DFT results

We ran r2SCAN on orthorhombic NpCaSr2N4 in Fmm2, #42 and found that its electron band mass is 4.10 mₑ.
When tetragonal ScCu2LaO2Se2 in P4mm, #99 is calculated with r2SCAN, the electron band mass is 1.10 mₑ.
When CaSbS2Br in C2/m is calculated with r2SCAN+rVV10, the electron band mass is 0.47 mₑ.
We ran HSE06 with spin-orbit coupling where it matters on Zn4Be6Ge3Si7N20 in Pc and found that its electron band mass is 0.40 mₑ.
When monoclinic Nb2Rb3S11 in C2/c, #15 (using the K3Nb2S11 cell parameters) is calculated with PBEsol (remark: doubtful: the differences between the cells may be largely numerical noise or rounding), the electron band mass is 3.66 mₑ.
When monoclinic Pb4SrTe2Se3 in Cm, #8 is calculated with PBEsol (remark: doubtful), the electron band mass is 0.22 mₑ.
We ran r2SCAN on trigonal Ba2BO3Br in P-3m1, #164 and found that its electron band mass is 0.54 mₑ.
When monoclinic Rh2TiHfSb2 in Pm, #6 is calculated with r2SCAN, the electron band mass is 0.85 mₑ.
When tetragonal calcium titanium trioxide (ε_[110] = -1.5%, uniaxial) is calculated with r2SCAN (remark: doubtful), the electron band mass is 0.89 mₑ.
When cubic Zn3HgS4 in P-43m, #215 is calculated with r2SCAN, the electron band mass is 0.17 mₑ.
We ran r2SCAN+rVV10 on cubic Sr4Na3CsCl12 in Im-3, #204 and found that its electron band mass is 0.44 mₑ.
When rhombohedral MgCaS2O8 in R-3, #148 is calculated with PBEsol (remark: doubtful), the electron band mass is 0.49 mₑ.